* strontium hexafluorotitanate (SrTiF6) (Fm-3m): SevenNet-0 (machine-learned potential) unit cell volume (Z = 4) 643.0 Å³
* Ga7Zn2Ni9 (P-31m): DFT (r2SCAN) unit cell volume (18 atoms) 213.5 Å³
* Na2ThAg2Se4 (C2/m): DFT (r2SCAN) unit cell volume (18 atoms) 457.9 Å³, volume per atom 25.44 Å³
* CuCsI2 (P4/nmm): PET-MAD-S 1.6 (machine-learned potential) unit cell volume 306.9 Å³, number of atoms in the cell 8, volume per atom 38.36 Å³
* wurtzite cadmium(II) oxide: hybrid DFT (HSE06) unit cell volume (4 atoms) 65.24 Å³, volume per atom 16.31 Å³
* WCrNi6 (Pmm2): DFT (r2SCAN) unit cell volume 90.27 Å³, number of formula units Z 1
* AuRb2Cl (Cmcm): r2SCAN+rVV10 unit cell volume 564.6 Å³, number of atoms in the cell 16, volume per atom 35.29 Å³
* BiAl2Rh2 (P3m1): r2SCAN+rVV10 unit cell volume (80 atoms) 1407 Å³
* stibnite antimony(III) sulfide (Pnma): DFT (r2SCAN) unit cell volume (20 atoms) 519.6 Å³
* MnGe2 (I4/mcm): MACE-MPA-0 (machine-learned potential) unit cell volume (12 atoms) 183.2 Å³
* CoIn2 (Fddd): DFT (r2SCAN) unit cell volume (Z = 16) 887.0 Å³
* MnPF6 (R-3): r2SCAN+U unit cell volume (hexagonal axes) 349.7 Å³, number of atoms in the cell 24